Simulation summary

| formula | space group | method | volume dependence of the magnetic moment, ∂ln m/∂ln V | bulk modulus −V(∂P/∂V) [GPa] |
|---|---|---|---|---|
| MoCoPt6 | C2/m | r2SCAN | 0.63 | 260 |
| Ni₃Cr₂Ti(PO₄)₆ | #146 | r²SCAN+U | 0.58 | 140 |